{"formula": "film of indium phosphide (110) (F-43m) on InGaP₂(100) (P-4m2) [zincblende (110)], fit 3", "xc": "HSE06", "remark": "this method missed its lab check", "VBO (film − the substrate) [eV]": -0.03, "CBO (film − the substrate) [eV]": -0.44}
{"formula": "Sr₂Ag₃Al₄Si", "sg": "P-4m2, no. 115", "xc": "r²SCAN", "reflectance at 450 nm [%]": 50, "reflectance at 550 nm [%]": 57, "reflectance at 633 nm [%]": 58, "reflectance at 650 nm [%]": 57}
{"formula": "Li3Bi2PuS6", "sg": "C2/m", "xc": "r²SCAN", "electron effective mass [m_e]": 7.90}
{"formula": "Cs3SrCd2Cl9", "sg": "P-3m1", "xc": "r2SCAN+rVV10", "electron effective mass [m_e]": 0.40}
{"formula": "BaYF₅", "sg": "C2/c, no. 15", "case": "calculated at 300 K", "xc": "r²SCAN", "lattice thermal conductivity (kL) [W/(m·K)]": 2.4, "monoisotopic lattice thermal conductivity [W/(m·K)]": 2.4, "lattice thermal conductivity of a polycrystal with 100 nm grains [W/(m·K)]": 2.0, "lattice thermal diffusivity [mm²/s]": 0.96, "constant-volume heat capacity [MJ/(m³ K)]": 2.46, "heat-capacity-weighted mean anharmonic linewidth relative to frequency (%)": 3.7}
{"formula": "Ag₃WCl₈", "sg": "C222, no. 21", "xc": "HSE06", "magnitude of the largest W magnetic moment within atomic spheres [Bohr magnetons]": 0.58}
{"formula": "ScNbSn", "sg": "P4/nmm, no. 129", "xc": "PBEsol", "cell volume per atom [Å³/atom]": 21.0}
{"formula": "Ir on GaP(110)", "xc": "r2SCAN with HSE06 band edges", "remark": "this method failed a lab check: a barrier's change between two contacts on one III–V crystal; this method failed a lab check: a barrier's change between two nitrides or other such compounds on Si or Ge", "Schottky barrier to the conduction band [eV]": 1.24, "Schottky barrier to the valence band [eV]": 1.00}
{"formula": "Ba₂Ca(BO₃)₂", "sg": "C2/m, no. 12", "xc": "HSE06", "calculated lowest direct bandgap [eV]": 5.89, "calculated SOC-corrected band gap [eV]": 5.90}
{"formula": "NaBaP", "sg": "P-62m", "case": "holes", "xc": "r2SCAN with spin–orbit coupling", "S at carrier concentration 1e+18 cm⁻³ and T = 600 K [μV K⁻¹]": 533, "S at carrier concentration 1e+19 cm⁻³ and T = 600 K [μV K⁻¹]": 339, "S at carrier concentration 1e+20 cm⁻³ and T = 600 K [μV K⁻¹]": 174, "S at carrier concentration 1e+21 cm⁻³ and T = 600 K [μV K⁻¹]": 108}
{"formula": "Mn₂FeCo₄Ni₅", "sg": "Pmm2, no. 25", "case": "biaxial ε∥ = +3%, (001) plane", "xc": "PBEsol", "remark": "doubtful", "total energy per atom referenced to zero strain [meV per atom]": 13.39}
{"formula": "BaSr₂O₃", "sg": "P-3m1, no. 164", "xc": "r²SCAN", "electron effective mass in the ab plane [m_e]": 0.52, "electron mass parallel to the c-axis [m_e]": 0.66}
{"formula": "B2 MnPd", "sg": "Pm-3m, no. 221", "xc": "MACE-MPA-0 (machine-learned potential)", "remark": "not the ground state; without LO-TO splitting", "highest-frequency Γ mode without LO–TO splitting [cm^-1]": 184}
{"formula": "HoNiSb", "sg": "F-43m", "xc": "RPBE", "heat of formation [eV atom⁻¹]": -0.88}
{"formula": "Y₆Te₃Se₂S", "sg": "C2/m, no. 12", "xc": "r2SCAN+rVV10", "unscreened intraband plasma energy [eV]": 2.61, "minimum unscreened plasma energy over polarizations [eV]": 1.36, "lowest plasmon energy [eV]": 16.51, "−Re(ε)/Im(ε) at a wavelength of 633 nm": 0.38, "solar absorptance of an opaque sample [%]": 50, "daylight transmission at 10 nm thickness [%]": 51}
{"formula": "Li2O", "sg": "Pnma", "case": "Zn on Li's site, site 4c at 0.14 0.25 0.58", "xc": "DD-RSH-CAM", "(+/-) CTL above the VBM [eV]": 6.67, "(+/-) CTL below the CBM [eV]": 3.05, "(-/2-) CTL above the VBM [eV]": 6.98, "(-/2-) CTL below the CBM [eV]": 2.74, "(2-/3-) CTL above the VBM [eV]": 7.48, "(2-/3-) CTL below the CBM [eV]": 2.24}
{"formula": "trirutile MgBi₂O₆", "case": "Mn on the Bi site (Mn_Bi), substitution level 1/8", "xc": "HSE06", "substitutional energy [eV]": 0.11}
{"formula": "Hf₃Zn₃N", "sg": "Fd-3m, no. 227", "case": "Se on the N site (Se_N), substitution level 1/4", "xc": "HSE06", "average DOS within approximately ±0.4 eV of the Fermi level [states/eV per atom]": 0.462}
{"formula": "FeCoAl₂", "sg": "I4/mmm, no. 139", "xc": "r²SCAN", "mean atoms-in-molecules (AIM) basin volume for Fe [Å³]": 17.6, "mean atoms-in-molecules (AIM) basin volume for Co [Å³]": 18.3, "mean atoms-in-molecules (AIM) basin volume for Al [Å³]": 5.9}
{"formula": "VO", "sg": "P6₃mc, no. 186", "xc": "PBEsol+DMFT", "calculated VBM–CBM gap [eV]": 0.00}
{"formula": "K₅Pu₃O₁₂", "sg": "P-62m, no. 189", "xc": "r²SCAN", "bulk modulus K [GPa]": 50}
{"formula": "niobium(110) in contact with hafnium oxide (−111) (baddeleyite structure)", "xc": "r2SCAN+rVV10 with HSE06 band edges", "Schottky barrier to the conduction band [eV]": 1.66}
{"formula": "Ge", "xc": "r²SCAN", "heat of formation [eV atom⁻¹]": 0.00}
{"formula": "Ba₃Pu₂O₅S₂", "sg": "I4/mmm, no. 139", "xc": "HSE06", "calculated lowest direct bandgap [eV]": 3.15}